First-principles data

r2SCAN+rVV10 predicts that Cu$_{2}$MgSiSe$_{3}$S in Pmn2$_{1}$, #31 has a net moment per formula unit of 0.00 μB.